r2SCAN+rVV10 run on tetragonal ZnSnAs2(101) covered by tetragonal CdGeAs2(101), fit 2 finished: interface separation work (W_sep) = 1.48 J/m2, closest approach of atoms across the junction = 2.45 angstrom, interfacial dipole = -0.16 eV
r2SCAN+rVV10 run on ZrO2(210) (polar orthorhombic hafnia structure)/CuAu(101) interface (remark: this method failed a lab check: a work of adhesion's change between two substrates) finished: work of interfacial separation per unit area = 1.01 J/m2, adhesion energy Wad (capped at twice the metal's surface energy) = 1.01 J/m2, Young contact angle θY = 106 °
r2SCAN+rVV10 run on N-terminated TaN(0001) (tungsten carbide structure)/RuAl(110) interface (remark: this method failed its lab check) finished: work of interfacial separation per unit area = 3.93 J/m2, adhesion energy Wad (capped at twice the metal's surface energy) = 3.93 J/m2, Young contact angle θY = 63 °
r2SCAN+rVV10 run on monoclinic La2Si2O7(011) covered by hexagonal Ta2GaC(0001) (remark: this method failed a lab check: work of separation) finished: interface separation energy = 0.963 J/m2
r2SCAN+rVV10 run on hexagonal Zr3Al3C5(0001) covered by TiSi2(001) [Cmcm] finished: interface separation energy = 2.20 J/m2, d_min (film–substrate) = 2.45 angstrom, ΔΦ (TiSi2 relative to Zr3Al3C5) = 1.63 eV
r2SCAN+rVV10 run on tetragonal SnO2(110) covered by cubic SrF2(110), fit 2 finished: interface separation energy = 1.05 J/m2, d_min (film–substrate) = 2.02 angstrom, interfacial dipole = -2.52 eV
r2SCAN+rVV10 run on Fm-3m TaC(100) on Fm-3m Pt(111), fit 3 finished: interface separation energy = 3.29 J/m2, d_min (film–substrate) = 2.12 angstrom, ΔΦ (TaC relative to Pt) = -2.18 eV
r2SCAN+rVV10 run on F-43m InP(110) on Ia-3 Lu2O3(110) finished: interface separation energy = 0.744 J/m2, d_min (film–substrate) = 2.20 angstrom, interfacial dipole = 1.48 eV
r2SCAN+rVV10 run on P-4m2 InGaSb2(100) [zincblende (110)] on R-3m LiRhO2(10-14) finished: interface separation energy = 0.958 J/m2, d_min (film–substrate) = 1.89 angstrom, interfacial dipole = 0.102 eV
r2SCAN+rVV10 run on chalcopyrite AgAlTe2(101) covered by cubic ZnS(110) finished: interface separation energy = 0.281 J/m2, d_min (film–substrate) = 2.32 angstrom, interfacial dipole = 0.0768 eV
r2SCAN+rVV10 run on cubic GaAs(110) covered by rhombohedral CsICl2(01-12) finished: interface separation energy = 0.556 J/m2, d_min (film–substrate) = 2.21 angstrom, interfacial dipole = 0.732 eV
r2SCAN+rVV10 run on Pt(111) on IrO2(100) (rutile structure) finished: work of interfacial separation per unit area = 2.26 J/m2, adhesion energy Wad (capped at twice the metal's surface energy) = 2.26 J/m2, equilibrium interface separation deq = 1.86 angstrom
r2SCAN+rVV10 run on tetragonal RbAgO(110) covered by rhombohedral Bi2Se3(0001) finished: interface separation energy = 0.34 J/m2, d_min (film–substrate) = 3.18 angstrom, interfacial dipole = 1.67 eV
r2SCAN+rVV10 run on rhombohedral CuInO2(01-12) covered by hexagonal InGaO3(10-10) finished: interface separation energy = 1.13 J/m2, d_min (film–substrate) = 2.21 angstrom, interfacial dipole = 0.10 eV
r2SCAN+rVV10 run on rhombohedral BaSnF6(11-20) covered by C40 TaGe2(0001) (remark: this method failed a lab check: work of separation) finished: interface separation energy = 1.17 J/m2
r2SCAN+rVV10 run on rhombohedral TlBiTe2(10-14) covered by cubic GeTe(100) finished: interface separation energy = 0.48 J/m2, d_min (film–substrate) = 2.84 angstrom